Calculated properties

- Ba2SrSnO in Imma, (121) surface, ending in BaSr over Ba2Sn2O2: r2SCAN+rVV10 WF 1.77 eV
- KVO2(IO3)2·H2O in P212121: r2SCAN theoretical smallest same-k valence-to-conduction gap with SOC 3.36 eV
- Ru2WGa in Fm-3m: r2SCAN DOS(E_F) 0.96 per eV per atom
- Ga3BP3Sb in Amm2: PBEsol (remark: doubtful) mean clamped-ion dielectric constant 12.02, isotropic average of the lattice thermal conductivity tensor at 300 K 39.02 W/(m K), orientation-averaged phonon thermal conductivity at 300 K for isotopically pure material 40.64 W/(m K), mean long-wavelength refractive index 3.466
- amorphous Al54Na25P11Si10 oxide: r2SCAN (remark: a learned potential made the glass) dielectric constant κ (static) 7.087
- PdPt2Zn8 in Immm: r2SCAN formation energy from the elements -0.42 eV/atom
- Sc3PdZn8 in R3m: r2SCAN unscreened Drude plasma energy 3.28 eV, unscreened plasma energy (minimum over polarisation directions) 3.05 eV, lowest plasmon energy 13.37 eV, −ε_1/ε_2 at 633 nm 0.35, total solar absorptance of an opaque surface 39 %, daylight transmission at 10 nm thickness 30 %
- SrHfF6 in P2_1/c: r2SCAN rms vibrational amplitude of strontium along a single axis at T = 0 K 0.043 Å, rms vibrational amplitude of hafnium along a single axis at T = 0 K 0.033 Å, rms vibrational amplitude of fluorine along a single axis at T = 0 K 0.071 Å